C₂₅H₂₇N₃O₄ (P1, triclinic) / r²SCAN+rVV10 / electron band mass 10.00 m0
RbCdMnBr5 (C2/c) / r²SCAN+U+rVV10 / electron density-of-states effective mass 0.49 m0 / effective conduction band density of states (300 K) 8.7e+18 cm^-3 / separation between the lowest conduction band and the next one of the same spin 0.47 eV / valence-band hole effective mass 5.1 m0 / valence-band density-of-states effective mass 4.9 m0 / effective DOS Nv (T = 300 K) 2.7e+20 cm^-3
PuRuB2 (Pnma) / DFT-r2SCAN / calculated bandgap energy 0.0 eV
ZrMnNiSi₂ (I-4m2, tetragonal) / DFT-r2SCAN / shortest Si–Si bond length 2.31 Å / nearest-neighbour bond length d(Mn–Si) 2.33 Å / nearest-neighbour bond length d(Ni–Si) 2.33 Å / nearest-neighbour bond length d(Zr–Si) 2.89 Å
Hf2Ni3Zn (P4mm) / DFT-r2SCAN / Hf 5d partial density of states at the Fermi level per eV per Hf atom 0.45 / Ni 3d partial density of states at the Fermi level per eV per Ni atom 0.28 / Zn 3d partial density of states at the Fermi level per eV per Zn atom 0.006
BiSb₃S₂Se₂Te₂ (Pm, monoclinic), under uniaxial strain of -1.2% in the [100] direction / rev-vdW-DF2 / cell volume per atom 29 Å³/atom
alpha-caesium antimony chloride (P-3m1, trigonal) / r²SCAN and r²SCAN+rVV10 / high-frequency dielectric constant 3.58 / ionic dielectric constant 7.16 / index of refraction (n) 1.89 / birefringence Δn 0.013 / below-gap reflectance 0.095 / αel 49.6 Å³ per formula unit
dzharkenite (iron diselenide), neutral Fe vacancy, in the iron-rich limit / DFT-r2SCAN / formation energy without structural relaxation 2.03 eV / net moment change 2 Bohr magnetons
Cs₃Ca₂PaTe₆ (C2/m, monoclinic) / r²SCAN+rVV10 / formation energy -1.5 eV/atom
CePN₃ (Cmcm, orthorhombic) / r²SCAN shifted to the HSE06 gap / calculated blueshift of the absorption onset from the bandgap 0.16 eV / photon energy at which the direct absorption coefficient reaches 10 μm⁻¹ 2.76 eV / α_dir(589 nm) 0.00 per μm / ideal solar cell efficiency η (thickness L = 0.5 μm, direct absorption) 9.6 %
F-43m ZnSe(110) on P-4m2 AlInP2(100) [zincblende (110)], fit 3 / r²SCAN+rVV10 with HSE06 band edges (remark: this method missed its lab check) / band offset VBM(ZnSe) − VBM(AlInP₂) -0.42 eV / band offset CBM(ZnSe) − CBM(AlInP₂) -0.27 eV
β-magnesium molybdate, Mo-on-Mg antisite defect, Wyckoff 4i, at 0.2 0 0.36 in direct coordinates / r²SCAN with HSE06 band edges / spectral width of the emission at room temperature (e⁻ capture, initial q = +2) 0.58 eV